Calculated properties

At the r2SCAN level, hexagonal LiSc2NbC2 (P63/mmc) shows a cell volume V (12 atoms) of 195.1 Å³.

According to PBEsol, cubic Ti2FeIr (Fm-3m) has a cell volume V (16 atoms) of 219.0 Å³ and a volume per atom of 13.69 Å³.

At the r²SCAN+rVV10 level, monoclinic Ti2CO2 (P21/m) shows a cell volume V of 838.4 Å³, a number of atoms in the cell of 80 and a volume per atom of 10.48 Å³.

According to PBEsol, tetragonal Cr7Ge (P-4m2) has a cell volume V (Z = 3) of 278.2 Å³.